Computed values

Bi<sub>8</sub>NiGe<sub>7</sub>Se<sub>20</sub> (P3m1); r²SCAN+rVV10 (remark: the magnetic order is undecided); net magnetic moment 2.00 μB per formula unit
PbMnI4 (lead manganese iodide) (P2/m); r²SCAN+rVV10; net magnetic moment 0.00 μB per formula unit
La2NiSnTe (P63/mmc); r2SCAN meta-GGA; total magnetic moment 0.00 μB/formula unit
BaSrAl2Ge2N6 (Pc); HSE06 hybrid DFT; net moment 0.00 μB/formula unit
PrZnSbO (P4/nmm); r²SCAN+rVV10 (remark: 4f moments left out); net moment per formula unit 0.00 μB
CrNi<sub>2</sub>Al<sub>3</sub> (P4/mmm); r2SCAN meta-GGA (remark: not the ground state); total magnetic moment 0.00 μB per formula unit
Pt<sub>3</sub>P<sub>2</sub> (Pccn); r2SCAN meta-GGA; magnetic moment 0.00 μB/formula unit
Hf<sub>3</sub>AlSi<sub>2</sub> (Cmcm); r2SCAN meta-GGA; total spin moment 0.00 μB/formula unit
NaScSnO<sub>4</sub> (Pmc2<sub>1</sub>); HSE06 hybrid DFT; total spin moment 0.00 μB/formula unit
rock-salt CaS; HSE06 hybrid DFT; net magnetic moment 0.00 μB/formula unit
Ca<sub>16</sub>OsSi<sub>7</sub>O<sub>32</sub> (Cm); r2SCAN meta-GGA; magnetic moment per formula unit 0.00 μB
RhIrIn2 (Fm-3m); r²SCAN+rVV10; magnetic moment 0.00 μB/formula unit